palladium(II) bromide [C2/c, #15] by r2SCAN+rVV10 → electrons per atom (filled shells, Pd 4d) 8.9, band centre from the valence band top (filled shells, Pd 4d) -2.01 eV, electrons per atom (filled shells, Br 4p) 5.2, band centre from the valence band top (filled shells, Br 4p) -2.94 eV
C$_{14}$H$_{9}$ClN$_{2}$ [P2$_{1}$, #4] by r2SCAN+rVV10 → electrons per atom (filled shells, C 2p) 2.8, band centre from the valence band top (filled shells, C 2p) -4.79 eV, electrons per atom (filled shells, H 1s) 0.7, band centre from the valence band top (filled shells, H 1s) -5.69 eV, electrons per atom (filled shells, N 2p) 3.5, band centre from the valence band top (filled shells, N 2p) -3.65 eV
Cu$_{5}$SnO$_{4}$(BO$_{3}$)$_{2}$ [P2$_{1}$/c, #14] by r2SCAN+U → electrons per atom (filled shells, B 2p) 1.0, band centre from the valence band top (filled shells, B 2p) -5.25 eV, electrons per atom (filled shells, O 2p) 5.1, band centre from the valence band top (filled shells, O 2p) -3.54 eV
Sr$_{2}$PtCuIn$_{4}$ [Amm2, #38] by r²SCAN → electrons per atom (filled shells, In 5p) 2.4, band centre from the Fermi level (filled shells, In 5p) -2.58 eV
Ba$_{2}$RuNbO$_{6}$ [Fm$\bar{3}$m, #225] by r²SCAN → electrons per atom (filled shells, Ba 5p) 5.9, band centre from the Fermi level (filled shells, Ba 5p) -12.40 eV, electrons per atom (filled shells, Ru 4d) 6.2, band centre from the Fermi level (filled shells, Ru 4d) -2.93 eV, electrons per atom (filled shells, Nb 4d) 2.7, band centre from the Fermi level (filled shells, Nb 4d) -5.37 eV
Rb2CdThSe4 [P2/m] by r2SCAN+rVV10 → electrons per atom (filled shells, Rb 4p) 6.0, band centre from the valence band top (filled shells, Rb 4p) -10.66 eV, electrons per atom (filled shells, Cd 4d) 10, band centre from the valence band top (filled shells, Cd 4d) -7.73 eV, electrons per atom (filled shells, Th 6d) 2.2, electrons per atom (filled shells, Th 5f) 0.6
GdAl$_{2}$Si$_{2}$ [P$\bar{3}$m1, #164] by r²SCAN → electrons per atom (filled shells, Gd 5d) 2.3, band centre from the Fermi level (filled shells, Gd 5d) -2.99 eV, electrons per atom (filled shells, Gd 4f) 7.1, band centre from the Fermi level (filled shells, Gd 4f) -5.80 eV, electrons per atom (filled shells, Al 3p) 1.9, band centre from the Fermi level (filled shells, Al 3p) -4.95 eV
Fe2Pd3 [Cmcm] by r²SCAN → electrons per atom (filled shells, Fe 3d) 6.4, band centre from the Fermi level (filled shells, Fe 3d) -3.80 eV, electrons per atom (filled shells, Pd 4d) 9.4, band centre from the Fermi level (filled shells, Pd 4d) -3.33 eV
BiZrNbO$_{6}$ [P$\bar{3}$1c, #163] by r²SCAN → electrons per atom (filled shells, Nb 4d) 2.5, band centre from the valence band top (filled shells, Nb 4d) -4.62 eV, electrons per atom (filled shells, O 2p) 4.9, band centre from the valence band top (filled shells, O 2p) -3.23 eV
CaLaPtAg [Amm2, #38] by r²SCAN → electrons per atom (filled shells, La 5d) 2.3, band centre from the Fermi level (filled shells, La 5d) -2.40 eV, electrons per atom (filled shells, La 4f) 0.2, band centre from the Fermi level (filled shells, La 4f) -2.20 eV, electrons per atom (filled shells, Pt 5d) 9.1, band centre from the Fermi level (filled shells, Pt 5d) -3.20 eV
Co3GeSb5 [P2/m] by r²SCAN → electrons per atom (filled shells, Sb 5s) 1.7, band centre from the Fermi level (filled shells, Sb 5s) -9.61 eV, electrons per atom (filled shells, Sb 5p) 3.3, band centre from the Fermi level (filled shells, Sb 5p) -3.57 eV
KTi4Cl11 [P1] by r2SCAN+U → electrons per atom (filled shells, K 3p) 6.0, band centre from the valence band top (filled shells, K 3p) -14.46 eV, electrons per atom (filled shells, Ti 3d) 2.5, band centre from the valence band top (filled shells, Ti 3d) -2.57 eV, electrons per atom (filled shells, Cl 3p) 5.5, band centre from the valence band top (filled shells, Cl 3p) -4.31 eV
Zn2SeS [P-4m2] by r²SCAN → electrons per atom (filled shells, Zn 3d) 10, band centre from the valence band top (filled shells, Zn 3d) -6.33 eV, electrons per atom (filled shells, Se 4p) 5.2, band centre from the valence band top (filled shells, Se 4p) -2.36 eV, electrons per atom (filled shells, S 3p) 5.2, band centre from the valence band top (filled shells, S 3p) -2.84 eV
Sr$_{3}$Pd$_{20}$Ge$_{6}$ [Fm$\bar{3}$m, #225] by r²SCAN → electrons per atom (filled shells, Pd 4d) 9.4, band centre from the Fermi level (filled shells, Pd 4d) -2.87 eV, electrons per atom (filled shells, Ge 4s) 1.3, band centre from the Fermi level (filled shells, Ge 4s) -9.81 eV, electrons per atom (filled shells, Ge 4p) 2.8, band centre from the Fermi level (filled shells, Ge 4p) -4.12 eV
C$_{8}$H$_{12}$NNaO$_{10}$ [P$\bar{1}$, #2] by r2SCAN+rVV10 → electrons per atom (filled shells, C 2p) 2.5, band centre from the valence band top (filled shells, C 2p) -4.57 eV, electrons per atom (filled shells, O 2p) 4.8, band centre from the valence band top (filled shells, O 2p) -3.04 eV, electrons per atom (filled shells, N 2p) 1.8, band centre from the valence band top (filled shells, N 2p) -7.57 eV
Ni$_{3}$PaO$_{6}$ [R3, #146] by r2SCAN+U → electrons per atom (filled shells, O 2p) 4.9, band centre from the valence band top (filled shells, O 2p) -3.09 eV
AgMg$_{4}$(AsO$_{4}$)$_{3}$ [I$\bar{4}$2d, #122] by r²SCAN → electrons per atom (filled shells, Ag 4d) 9.9, band centre from the valence band top (filled shells, Ag 4d) -1.16 eV, electrons per atom (filled shells, As 4s) 0.5, band centre from the valence band top (filled shells, As 4s) -9.52 eV, electrons per atom (filled shells, As 4p) 1.2, band centre from the valence band top (filled shells, As 4p) -5.89 eV
Ba$_{5}$(BO$_{3}$)$_{3}$Br [C222$_{1}$, #20] by r²SCAN → electrons per atom (filled shells, Br 4p) 5.8, band centre from the valence band top (filled shells, Br 4p) -2.23 eV
Ag$_{2}$HgSF$_{2}$ [Cmcm, #63] by r²SCAN → electrons per atom (filled shells, Ag 4d) 9.8, band centre from the valence band top (filled shells, Ag 4d) -2.44 eV, electrons per atom (filled shells, Hg 5d) 9.9, band centre from the valence band top (filled shells, Hg 5d) -6.23 eV, electrons per atom (filled shells, S 3p) 4.8, band centre from the valence band top (filled shells, S 3p) -3.24 eV
BaAgInP$_{2}$ [C2/m, #12] by r2SCAN+rVV10 → electrons per atom (filled shells, Ba 5p) 6.0, band centre from the valence band top (filled shells, Ba 5p) -13.91 eV, electrons per atom (filled shells, Ag 4d) 9.8, band centre from the valence band top (filled shells, Ag 4d) -4.95 eV, electrons per atom (filled shells, In 5s) 1.1, band centre from the valence band top (filled shells, In 5s) -6.80 eV
CaLaCu$_{2}$O$_{5}$ [P4/mmm, #123] by r²SCAN → electrons per atom (filled shells, O 2p) 5.1, band centre from the Fermi level (filled shells, O 2p) -3.17 eV
Zr$_{10}$Sn$_{3}$Bi$_{3}$ [P$\bar{6}$2m, #189] by r²SCAN → electrons per atom (filled shells, Bi 6s) 1.5, band centre from the Fermi level (filled shells, Bi 6s) -12.15 eV, electrons per atom (filled shells, Bi 6p) 3.5, band centre from the Fermi level (filled shells, Bi 6p) -3.82 eV
Zr$_{2}$NbFe$_{5}$B$_{2}$ [P4/mbm, #127] by r²SCAN → electrons per atom (filled shells, B 2p) 2.7, band centre from the Fermi level (filled shells, B 2p) -3.72 eV
RbAgBaI$_{4}$ [P2$_{1}$/m, #11] by r2SCAN+rVV10 → electrons per atom (filled shells, Rb 4p) 6.0, band centre from the valence band top (filled shells, Rb 4p) -10.50 eV, electrons per atom (filled shells, Ag 4d) 9.9, band centre from the valence band top (filled shells, Ag 4d) -2.90 eV, electrons per atom (filled shells, Ba 5p) 6.0, band centre from the valence band top (filled shells, Ba 5p) -12.81 eV
EuYRh$_{2}$B$_{2}$N$_{2}$ [P4mm, #99] by r²SCAN → electrons per atom (filled shells, Rh 4d) 8.2, band centre from the Fermi level (filled shells, Rh 4d) -2.90 eV, electrons per atom (filled shells, B 2p) 2.0, band centre from the Fermi level (filled shells, B 2p) -4.71 eV, electrons per atom (filled shells, N 2p) 4.0, band centre from the Fermi level (filled shells, N 2p) -4.10 eV
Cs$_{3}$LaNb$_{2}$O$_{8}$ [P$\bar{3}$m1, #164] by r²SCAN → electrons per atom (filled shells, Cs 5p) 5.9, band centre from the valence band top (filled shells, Cs 5p) -6.34 eV, electrons per atom (filled shells, La 5d) 1.1, band centre from the valence band top (filled shells, La 5d) -2.03 eV, electrons per atom (filled shells, La 4f) 0.2, band centre from the valence band top (filled shells, La 4f) -1.14 eV
NaLi$_{2}$VS$_{4}$ [I$\bar{4}$2m, #121] by r²SCAN → electrons per atom (filled shells, V 3d) 3.6, band centre from the valence band top (filled shells, V 3d) -2.23 eV, electrons per atom (filled shells, S 3p) 4.8, band centre from the valence band top (filled shells, S 3p) -1.67 eV
Pd$_{8}$AuSi$_{2}$ [Immm, #71] by r²SCAN → electrons per atom (filled shells, Pd 4d) 9.3, band centre from the Fermi level (filled shells, Pd 4d) -2.91 eV, electrons per atom (filled shells, Au 5d) 9.7, band centre from the Fermi level (filled shells, Au 5d) -4.26 eV, electrons per atom (filled shells, Si 3p) 2.6, band centre from the Fermi level (filled shells, Si 3p) -4.50 eV
KLiMn(CO3)(PO4) [P21] by r2SCAN+U → electrons per atom (filled shells, K 3p) 6.0, band centre from the valence band top (filled shells, K 3p) -11.62 eV, electrons per atom (filled shells, Mn 3d) 4.9, band centre from the valence band top (filled shells, Mn 3d) -3.23 eV, electrons per atom (filled shells, C 2p) 1.4, band centre from the valence band top (filled shells, C 2p) -5.93 eV
CrIr4Ga3 [P4/mmm] by r²SCAN → electrons per atom (filled shells, Ga 4p) 2.2, band centre from the Fermi level (filled shells, Ga 4p) -5.35 eV
YSGG garnet by r²SCAN → electrons per atom (filled shells, Ga 4p) 0.8, band centre from the valence band top (filled shells, Ga 4p) -2.92 eV, electrons per atom (filled shells, O 2p) 5.0, band centre from the valence band top (filled shells, O 2p) -1.71 eV
Hf4TiRh5 [P4/mmm] by r²SCAN → electrons per atom (filled shells, Hf 5d) 2.9, band centre from the Fermi level (filled shells, Hf 5d) -3.32 eV, electrons per atom (filled shells, Ti 3d) 2.7, band centre from the Fermi level (filled shells, Ti 3d) -2.68 eV, electrons per atom (filled shells, Rh 4d) 8.3, band centre from the Fermi level (filled shells, Rh 4d) -3.46 eV